| formula | symmetry | case | method | remark | result | observed |
|---|---|---|---|---|---|---|
| Rh5PtIn6 | Cmmm | - | DFT (r2SCAN) | metallic, and in good metals electrons carry most of the heat | bulk over shear modulus 2.68; longitudinal sound speed 4.67 km/s; transverse sound speed 2.33 km/s; mean sound speed 2.62 km/s; Debye temperature 305 K; minimum lattice thermal conductivity 0.80 W/(m K) | - |
| amorphous Zr54Cu46 | - | - | DFT (r2SCAN) | a learned potential made the glass; this method failed its lab check | total thermal conductivity (600 K) 9.66 W/(m K) | - |
| ZrTiS4 | I-4 | - | LDA+SOC | - | electron effective mass 1.12 electron masses | - |
| triclinic AgPdI₃O₉ | #2 | on the r2SCAN structure | LAK | - | theoretical band gap 2.0 eV | - |
| La2O3 | - | Zn migration by the interstitial mechanism, hexagonal, charge 0 | RPA+ on r²SCAN's orbitals | this method missed its lab check | migration barrier (within the (0 0 1) plane) 0.97 eV | - |
| tetragonal MnMoSc₂ | #99 | - | DFT (r2SCAN) | - | colour CIELAB (L*) 77; colour CIELAB (a*) 0.00; colour CIELAB (b*) 1; colour CIELAB (C*) 1 | - |
| wolframite-type magnesium wolframate | #13 | - | r²SCAN+D4 | - | isotropic shear modulus 69.6 GPa; isotropic Young's modulus 181 GPa; isotropic Poisson's ratio 0.303; elastic constant C11 236 GPa; elastic constant C12 105 GPa; elastic constant C13 106 GPa | - |
| trigonal Co₂Fe₇ | #164 | (11-20) surface | DFT (r2SCAN) | - | work function 4.9 eV | - |
| rhombohedral IrSrF₆ | #148 | - | DFT (r2SCAN) | - | gap slope with pressure -15.8 meV/GPa; theoretical gap slope with log volume 0.20 eV; theoretical least direct gap slope with log volume 0.26 eV; log moment slope with log volume 0.01; hydrostatic bulk modulus 12.4 GPa | - |
| o-hafnium(IV) oxide | #29 | lanthanum–scandium complex (LaHf–ScHf) | hybrid DFT (HSE06) | - | net spin moment (charge -2) 0 μB | - |
| orthorhombic ordered CdTe₀.₂₅Se₀.₇₅ | #25 | - | r²SCAN+rVV10 | without LO-TO splitting | highest zone-center phonon 188 cm⁻¹ | - |
| NbRh4In3 | I4/mmm | - | DFT (r2SCAN) | - | volume 16 Å³ per atom | - |
| orthorhombic KSrPO₄ (potassium strontium orthophosphate) | #62 | - | DFT (r2SCAN) | - | electrons per atom (filled shells, K 3p) 6.0; band centre from the valence band top (filled shells, K 3p) -11.37 eV; electrons per atom (filled shells, P 3p) 1.1; band centre from the valence band top (filled shells, P 3p) -4.56 eV; electrons per atom (filled shells, O 2p) 5.1; band centre from the valence band top (filled shells, O 2p) -2.23 eV | - |
| tetragonal GaCo₄Fe₂Si | #123 | - | DFT (r2SCAN) | - | magnetic moment 1.4 μB per atom | - |
| triclinic C₁₈H₂₆Cl₂N₂ | #2 | - | r²SCAN+SOC | - | valence spin splitting 0.00 meV; valence spin splitting coefficient α 0.00 eV Å; conduction spin splitting 0.00 meV; conduction spin splitting coefficient α 0.00 eV Å | - |
| triclinic C₃₀H₃₀N₈O₆ | #2 | - | r²SCAN+rVV10 | - | electrons per atom (filled shells, C 2p) 2.7; band centre from the valence band top (filled shells, C 2p) -4.97 eV; electrons per atom (filled shells, H 1s) 0.7; band centre from the valence band top (filled shells, H 1s) -5.75 eV; electrons per atom (filled shells, O 2p) 4.6; band centre from the valence band top (filled shells, O 2p) -3.41 eV | - |
| cubic SnRuNbLi | #216 | 99Ru Mössbauer spectroscopy | DFT (r2SCAN) | - | isomer shift against Ru metal (Ru) -0.22 mm/s; quadrupole coupling (Ru) 0.00 mm/s | - |
| TiS2 | R-3m | - | r²SCAN+D3(BJ) | - | density 3.147 g/cm³; mean distance to the nearest neighbour 2.416 Å; lattice constant a 3.404 Å; lattice constant c 17.67 Å; mean distance from the Ti site to its 6 nearest neighbours 2.416 Å | TiS2 (P-3m1): density 3.28 g/cm³ |
| hexagonal PdYSi | #194 | - | rev-vdW-DF2 | - | formation energy -0.9 eV per atom | - |
| triclinic Pt₇Ba₂O₁₈ | #2 | - | DFT (r2SCAN) | - | gap slope with pressure -1.5 meV/GPa; theoretical gap slope with log volume 0.20 eV; theoretical least direct gap slope with log volume 0.14 eV; log moment slope with log volume 0.55; hydrostatic bulk modulus 138 GPa | - |
| orthorhombic Al₂NiRh | #51 | - | PET-OMat-S (machine-learned potential) | - | volume 13 Å³ per atom | - |
| hexagonal InNiMg₂ | #194 | - | DFT (r2SCAN) | - | permittivity at 633 nm (ε1) -3.0; permittivity at 633 nm (ε2) 19 | - |
| MgCdO2 | Pmmn | - | DFT (PBEsol) | - | lowest optical phonon at the zone centre (negative if imaginary) 93.99 cm⁻¹; mean electronic relative permittivity 4.826; mean lattice thermal conductivity at 300 K 6.669 W/(m K); mean lattice thermal conductivity at 300 K with a single isotope of each element 6.727 W/(m K); long-wavelength refractive index (mean over directions) 2.197 | - |
| orthorhombic AuBi₃O₆ | #36 | - | DFT (r2SCAN) | - | electron effective mass 0.98 electron masses | - |